DFT results

Formula & Space group & Method & Result \\
\hline
Rb2ScV3F12 & R-3m & DFT (r2SCAN) & Curie temperature 77 K; mean field temperature 204 K; Curie Weiss temperature 204 K; magnon bandwidth 60 meV; spin wave stiffness 23 meV Å²; exchange stiffness 0.25 pJ/m \\
Sc6NiSn2 & P-62m & DFT (r2SCAN) & Curie temperature 384 K; mean field temperature 492 K; Curie Weiss temperature 492 K; magnon bandwidth 276 meV \\
Rb2VO(P2O7) & P212121 & r2SCAN+U & Curie temperature 0.30 K; mean field temperature 0.95 K; Curie Weiss temperature 0.95 K; magnon bandwidth 0.96 meV; spin wave stiffness 0.67 meV Å²; exchange stiffness 0.00 pJ/m \\
YCrF5 & P21/c & r2SCAN+U & Curie temperature 0.64 K; mean field temperature 9.6 K; Curie Weiss temperature 9.6 K; magnon bandwidth 2.5 meV \\